Calculated properties

1. Ti2Zn2Sn (space group Cmmm): r2SCAN+rVV10+SOC formation energy -0.28 eV per atom
2. Pt3Co (space group P-6m2, No. 187): DFT-r2SCAN formation energy -0.06 eV per atom